DFT results

Calculations on Bi2CoCuO6 in C2/c, no. 15 with r2SCAN+U+rVV10 yield a ΔE_f of -1.09 eV per atom. With PBEsol, we obtain for CoRu3Si5W in P4mm, no. 99 a ΔE_f of -0.50 eV per atom. Experimentally, NaNbO3 (rhombic, Pbcm) has a formation enthalpy of -1325 kJ/mol, or -2.747 eV/atom (298 K). With r²SCAN, we obtain for NaNbO3 in Pnma, no. 62 a ΔE_f of -2.73 eV per atom. With revTPSS, we obtain for AsCdPSn in I212121, no. 24 (remark: doubtful: it includes the strain energy of another functional's geometry) a ΔE_f of -0.07 eV per atom. With MS-B86bl, we obtain for In3PAs2 in P-3m1 (remark: doubtful: it includes the strain energy of another functional's geometry) a ΔE_f of -0.01 eV per atom. With PBEsol, we obtain for GaHf4N2Sn in P-6m2, no. 187 a ΔE_f of -1.18 eV per atom. With PET-OMat-S+D3(BJ) (machine-learned potential), we obtain for Bi4Cl4S2SeTe in Cm, no. 8 a ΔE_f of -0.77 eV per atom. Calculations on CuIr2Y2 in Immm, no. 71 with r²SCAN yield a ΔE_f of -0.71 eV per atom.